Calculated properties

Calculations on KHo2CuSe4 (Cmcm) with r2SCAN+rVV10 yield a S_vib(50 K) of 43.2 J/(mol K), a S_vib(100 K) of 124.0 J/(mol K), a S_vib(200 K) of 241.6 J/(mol K), a S_vib(298 K) of 317.6 J/(mol K), a S_vib(600 K) of 454.4 J/(mol K) and a S_vib(1000 K) of 555.2 J/(mol K).